BaLa3Cr4O12 [Pm, monoclinic] by PBE+U → unit cell volume 246.2 Å³, number of atoms in the cell 20
ZrRuPdSi2 [I-4m2, tetragonal] by DFT (PBE) → unit cell volume 157.2 Å³, number of formula units Z 2, volume per atom 15.72 Å³